Calculated properties

r2SCAN+rVV10 gives AgBeAlTe3 in C2221 a total magnetization per formula unit of 0.00 Bohr magnetons.